Computed values

Task: estimate the r2SCAN result for CdSnP14 (Pnma, #62).
Answer: cadmium electric field gradient (V_zz) -6.74 ×10²¹ V/m², EFG asymmetry parameter η at the Cd site 0.92, tin electric field gradient (V_zz) -19.8 ×10²¹ V/m² and EFG asymmetry parameter η at the Sn site 0.05

Task: estimate the r2SCAN result for W2Mn2Fe2GaAl (P-4m2, #115).
Answer: K_0 164 GPa

Q: What does r2SCAN give for Ti3TaIn2 (P4/mmm, #123) (at 10 GPa)?
A: The lowest optical-branch frequency at the BZ center (negative for an imaginary mode) is 107.2 1/cm.

Q: What does r2SCAN give for monocalcium dialuminate (CaAl4O7) (Pmn21, #31)?
A: The calcium electric field gradient (V_zz) is -1.60 ×10²¹ V/m², the EFG asymmetry parameter η at the Ca site is 0.30, the Ca NQCC (absolute value) is 1.58 MHz and the frequency of the uppermost Ca NQR line is 0.335 MHz.

Task: estimate the r2SCAN result for Ti3CS3 (P21/m, #11) (remark: metallic, and in good metals electrons carry most of the heat).
Answer: K/μ 1.24, longitudinal sound velocity v_L 6.89 km s⁻¹, v_t 4.30 km s⁻¹, v_m 4.74 km s⁻¹, Θ_D 569 K and lower limit of lattice thermal conductivity 1.4 W/(m·K)

Task: estimate the r2SCAN+U result for NiPtNbO6 (P42nm, #102).
Answer: mass per unit volume 7.40 g/cc

Q: What does r2SCAN give for Y2Pt2Zn (Immm, #71)?
A: The total DOS at the Fermi energy calculated with SOC is 0.56 per eV per atom and the cohesive energy with SOC is 5.09 eV/atom.

Q: What does r2SCAN give for the 119Sn Mössbauer parameters of Mg6InSn2 (Immm, #71)?
A: The Sn IS vs. CaSnO3 or SnO2 is 2.36 mm/s, the nuclear quadrupole splitting of Sn is 0.84 mm/s, the tin electric field gradient (V_zz) is -8.96 ×10²¹ V/m² and the EFG asymmetry parameter η at the Sn site is 0.92.

Q: What does HSE06 give for ZrWMoN2(010) surface (Cc, #9) (7.8 Å thick film)?
A: The near-Fermi-level density of states (DOS, window half-width ≈ 0.2 eV) is 0.334 states/eV per atom.

Task: estimate the r2SCAN+U result for SrCu3O4 (P4/mmm).
Answer: K_0 100 GPa

Task: estimate the r2SCAN result for Gd5Pt3 (P63/mcm, #193).
Answer: percentage lattice strain Δa/a at 1% volume dilatation 0.16 and percent expansion of the c axis for 1% volume expansion 0.68

Task: estimate the r2SCAN+U result for CaMgNp2O8 (Cmmm, #65).
Answer: formation enthalpy -3.06 eV/atom

Q: What does HSE06+D3 give for a sheet of NbS2H (R3m) (2 layers)?
A: The surface ionization potential (IP) is 6.79 eV.

Task: estimate the r2SCAN result for Ti6InBi(111) surface (Pm-3, #200).
Answer: workfunction 3.70 eV

In experiments on VN (Fm-3m), the thermal conductivity is 11.3 W/(m K) (293 K, zero porosity). In experiments on VN (cubic, Fm-3m), the thermal conductivity is 11.3 W/(m K).
Q: What does r2SCAN give for VN (I41md) (at 300 K)?
A: The κ_lat (a axis) is 140 W/(m·K), the lattice thermal conductivity along [010] is 140 W/(m·K) and the lattice part of the thermal conductivity along c is 100 W/(m·K).

Q: What does PBEsol give for HgZnS2 (I-42d, #122)?
A: The formation enthalpy is -0.49 eV/atom.

Task: estimate the r2SCAN+U+rVV10 result for RbCdMnBr5 (C2/c).
Answer: total magnetic moment per atom 0.00 μB per atom

Task: estimate the r2SCAN+rVV10 with HSE06 band edges result for Mg on Cu's site in I-Cu2WS4 (I-42m).
Answer: ε(+1/0) − E_v 1.43 eV and donor ionization energy (+1/0) 0.90 eV

Q: What does r2SCAN+rVV10 give for a-In0.6W0.18Al0.11Hf0.11O1.825 (remark: a learned potential made the glass)?
A: The mass density ρ_m is 6.812 g/cc, the Young's modulus is 93.384 GPa, the mean cation coordination number is 5.474, the mean nearest-neighbour bond distance is 2.064 Å and the formation energy relative to the pure elements is -2.256 eV/atom.

Task: estimate the r2SCAN result for SrMg9Pd2 (I41/amd, #141).
Answer: bare intraband plasma frequency ħω_p 3.96 eV, lowest bare plasma energy over all polarisations 3.61 eV, first (lowest) plasmon energy 10.45 eV, localized surface plasmon resonance quality factor −ε_1/ε_2 at 633 nm 1.5, solar absorptivity of the opaque material 22 % and T_vis of a 10 nm film 35 %

Task: estimate the r2SCAN result for Rh/Sr site exchange in Sr4RhO6 (R-3c, #167) (charge: 0).
Answer: swap energy ΔE_swap for two nearby atoms 2.86 eV

Q: What does HSE06 give for a vacancy of O next to interstitial H in anatase TiO2 (I41/amd) (remark: the atom fills the vacancy)?
A: The total magnetisation (charge state +1) is 0 μ_B.

Task: estimate the PET-OMAD-S+D3(BJ) (machine-learned potential) result for BaAl2S2Se2 (Cccm, #66).
Answer: K_0 36 GPa

Task: estimate the r2SCAN+U result for Co5V2O8(OH)4 (C2/m, #12).
Answer: distance between the nearest oxygen and hydrogen atoms 0.97 Å, distance between the nearest vanadium and oxygen atoms 1.72 Å and distance between the nearest cobalt and oxygen atoms 2.00 Å